[DFT (PBE)] K2PtCl6-type TiRb₂Cl₆: cell volume V = 1079 Å³, number of atoms in the cell = 36, volume per atom = 29.98 Å³
[MACE-MPA-0 (machine-learned potential)] tetragonal ordered Si₀.₅Ge₀.₅O₂ [#109]: unit cell volume (24 atoms) = 213.1 Å³, volume per atom = 8.881 Å³